## SbSe2 (Cmcm)
r²SCAN+rVV10 results
density of electronic states at εF: 0.44 per eV per atom

## La2RuIr3 (P63/mmc)
r2SCAN meta-GGA results
bulk modulus B: 177 GPa